Formula & Space group & Case & Method & Remark & Result \\
\hline
YAgTe2 & P-421m & interstitial Te & r²SCAN+rVV10 with HSE06 band edges & - & no-phonon line energy for hole trapping by the defect in charge state -1 1.12 eV; lattice relaxation energy for hole capture by the -1 charge state 0.49 eV; average vibrational quantum for hole capture by a center of charge -1 11 meV; lower bound on the electron–phonon coupling strength (Huang–Rhys S) for hole capture at defect charge -1 46.5; classical hole capture barrier (q = -1) 0.20 eV; PL band maximum ħω_max for radiative capture of a VBM hole in charge state -1 0.63 eV \\
Ag3NbS2TeSe & Cm & (001) biaxial strain, ε = +1% & DFT-r2SCAN & - & frequency of the lowest Γ-point optical mode (negative values denote imaginary frequencies) 39.66 cm-1; relative permittivity εr (electronic contribution, averaged over directions) 5.335; directionally averaged long-wavelength refractive index 2.310 \\
Nb2O5 & P212121 & neutral O vacancy, site 4a at 0.14 0.61 0.39, O-rich & DFT-r2SCAN & - & E_form 5.11 eV \\
SrY4Pd5 & P4/mmm & - & DFT-r2SCAN & - & electronic DOS at the Fermi energy 0.57 per eV per atom \\
ZnB12O14(OH)10 & P2_1/c & - & rev-vdW-DF2 & - & cell length a 11.522 Å; lattice parameter b 8.584 Å; lattice parameter c 8.690 Å; crystallographic angle β 102.54 ° \\
Rb2PbNp2Se6 & C2/m & 237Np Mössbauer spectrum & r²SCAN+rVV10 & - & Np Mössbauer shift δ (w.r.t. NpAl2) -1 mm/s \\
glassy Si0.4Al0.31Hf0.29O1.208N0.425 & - & - & r²SCAN+rVV10 & a learned potential made the glass & mean Born effective charge (BEC) on aluminum atoms 2.86 e; mean Born effective charge (BEC) on hafnium atoms 4.39 e; mean Born effective charge (BEC) on nitrogen atoms -2.41 e; mean Born effective charge (BEC) on oxygen atoms -2.03 e; mean Born effective charge (BEC) on silicon atoms 3.29 e \\
BaSn2O3 & C2/c & - & DFT-r2SCAN & - & rate of change of the band gap with pressure -34.7 meV/GPa; calculated V(dE_g/dV) 1.47 eV; calculated volume deformation potential of the minimum direct band gap 1.68 eV; bulk modulus under hydrostatic loading 42.4 GPa \\
Fe5Al4Si(105) surface & P4/mmm & Fe5Al4Si termination above Fe5Al4Si & DFT-r2SCAN & - & m_loc of the uppermost Fe sites 2.58 μ_B \\
AgRu2O4 & Pnma & - & DFT-r2SCAN & - & shear modulus μ 56 GPa; Young's modulus (Y) 152 GPa \\
Cs5Fe3O6 & P212121 & - & r²SCAN+U & - & energy above hull (E_hull) 1 meV atom⁻¹; density ρ 4.76 g cm⁻³ \\
Ba2Au5Ga5 & Amm2 & - & DFT-r2SCAN & - & abs. cross section per particle volume (small sphere in water, 400–700 nm) 15 μm²/μm³; abs. cross section per particle volume (small sphere in water, 700–1350 nm) 4.3 μm²/μm³ \\
CaTiAu2Ge & I-4m2 & - & optB88-vdW & - & cell volume per atom 20.6 A^3/atom \\
Nb3Rh2Ir3 & Pmmm & - & DFT-r2SCAN & - & ε″ (interband, 3 eV) 27; ε″ (interband, 5 eV) 12 \\
Zn2SnSe4 & I-42m & - & DD-RSH-CAM with spin-orbit coupling & - & calculated energy band gap 2.28 eV \\
Sr3FeMoO7 & I4mm & - & r²SCAN+U and PBEsol+U & - & total (electronic + ionic) dielectric constant 74.4 \\
ErPtSi & Pnma & - & DFT-r2SCAN & 4f levels left out & calculated energy band gap 0.00 eV \\
alpha″-Fe8N & - & - & DFT-r2SCAN & - & slope of ln(magnetic moment) vs. ln(volume) 0.48; bulk modulus under hydrostatic loading 195 GPa \\
Ca2TaMoO6 & P21/m & - & r²SCAN+U & - & B/G 1.98; compressional wave velocity 6.84 km s⁻¹; transverse wave speed cT 3.76 km s⁻¹; average speed of sound 4.19 km s⁻¹; Debye characteristic temperature 541 K; κL,min 1.5 W m⁻¹ K⁻¹ \\
Sr3Ta2MoO9 & P-3m1 & - & r²SCAN+U & metallic, and in good metals electrons carry most of the heat & B/G 2.07; compressional wave velocity 6.43 km s⁻¹; transverse wave speed cT 3.49 km s⁻¹; average speed of sound 3.89 km s⁻¹; Debye characteristic temperature 490 K; κL,min 1.3 W m⁻¹ K⁻¹ \\
CuCr2PuO8 & Cmmm & - & r²SCAN+U & - & total magnetic moment per atom 0.42 μ_B/atom \\
YScNb2O8 & P2 & - & DFT-HSE06 & doubtful: the cell and its end members may not have kept one structure & mixing enthalpy with respect to P2/c ScNbO4 and P2/c YNbO4 23.61 meV atom⁻¹ \\
Zr4Co2In4Sn & P2/m & (001) surface, ending in half a plane of Sn over ZrIn & DFT-r2SCAN & - & γ_surf 1.21 J/m² \\
Ra2LuNbO6 & Fm-3m & - & DFT-r2SCAN & - & energy above hull (E_hull) 0.0 meV atom⁻¹; cohesive energy Ec 6.41 eV atom⁻¹; density ρ 8.92 g cm⁻³; formation energy per atom including spin-orbit coupling -3.334 eV atom⁻¹ \\